DFT results

Crystal  Symmetry  Functional  Result
Cr2GaNaO4  P21/m  r²SCAN+U  computed VBM–CBM gap 1.47 eV
Hg4PbSeTe4  Imm2  r²SCAN-L  average volume per atom 37.3 Å3/atom